Simulation summary

DFT (r2SCAN) gives MnRhPd14 [#38] a Mn–Pd nearest-neighbor distance of 2.73 angstrom, a Rh–Pd nearest-neighbor distance of 2.73 angstrom and a shortest Pd–Pd distance of 2.74 angstrom.